Calculated properties

Formula & Space group & System & Method & Result \\
\hline
orthorhombic CsPbBr3 & Pnma & (001) surface, ending in Br over Cs & r2SCAN+rVV10 & Br surface-atom displacement along the outward normal, referenced to the slab center -0.02 Å \\
Ta$_{2}$CoAl$_{3}$ (01$\bar{1}$2) surface & R$\bar{3}$m & terminated by a half layer of Al over Ta & r2SCAN & Al surface-atom displacement along the outward normal, referenced to the slab center 0.07 Å \\